First-principles data

DFT-PBE predicts that trigonal PbAs2O6 (P-31m, trigonal) has a unit cell volume (Z = 1) of 119.2 Å³.